Simulation summary

yttrium palladium antimonide (YPd14Sb) in P4/mmm by r²SCAN => principal component of the electric field gradient at the yttrium site -1.74 ×10²¹ V/m², EFG asymmetry parameter η at the Y site 0.00, principal component of the electric field gradient at the antimony site -2.91 ×10²¹ V/m², EFG asymmetry parameter η at the Sb site 0.00, magnitude of CQ(Sb) 38.1 MHz, highest-frequency Sb NQR line 11.4 MHz
Mn2Cm3Sb3O14 in R-3m by HSE => largest absolute value of the integrated magnetization in a Cm atomic sphere 6.44 μB, max. abs. magnetic moment per Mn atom (within atomic spheres) 4.27 μB
NH4V(NH3)O(PO4) in P21 by r2SCAN+U+rVV10 and HSE06 => ε∞ 2.74, ε_ion 2.99, real part of the refractive index 1.66, optical birefringence 0.056, reflectance R (hν < Eg) 0.061, electronic part of the polarisability (αel) 11.9 Å³ per formula unit
V2CrMn3 intermetallic in P4/mmm by r2SCAN with spin–orbit coupling => spin magnetisation 0.15 T